Simulation summary

compound; symmetry; functional; result
InGaN2; P-4m2; PET-OMAD-S (machine-learned potential); "cell volume V (4 atoms) 53.38 Å³; volume per atom 13.34 Å³"
F6SrV2; C2/m, #12; r2SCAN meta-GGA; conventional cell volume (Z = 2) 275.8 Å³